Computed values

A neutral zirconium vacancy (next to 4 Se and 2 Te) in Zr2Ti2Se5Te3 in P1 (36-atom cell, from the pure elements) was studied in r2SCAN+D3(BJ) (remark: doubtful: it includes the strain energy of another functional's geometry), where its energy of formation equals 5.60 eV.